- monoclinic TiZr4N5 (space group C2/m, No. 12): GGA-PBE unit-cell volume 233.3 Å³, number of formula units Z 2, volume per atom 11.66 Å³
- tetragonal HfMgSb (space group P4/nmm, No. 129): r2SCAN+SOC unit-cell volume (6 atoms) 136.1 Å³
- Nd3N2SeBr (space group Pnma): r2SCAN+D4 unit-cell volume (28 atoms) 687.1 Å³, volume per atom 24.54 Å³
- monoclinic AuAgPt8 (space group P2/m, No. 10): r2SCAN+SOC unit-cell volume 156.3 Å³, number of atoms in the cell 10
- orthorhombic BiLi4K2As (space group Pmm2, No. 25): r²SCAN unit-cell volume 209.5 Å³, number of atoms in the cell 8
- orthorhombic CuZr3N (space group Cmcm, No. 63): GGA-PBEsol unit-cell volume (20 atoms) 322.2 Å³
- BaAgBi (space group P63/mmc): RPBE unit-cell volume (Z = 2) 214.3 Å³
- trigonal Ni2SeTe (space group P-3m1, No. 164): PET-OMat-S (machine-learned potential) unit-cell volume 135.7 Å³, number of formula units Z 2, volume per atom 16.96 Å³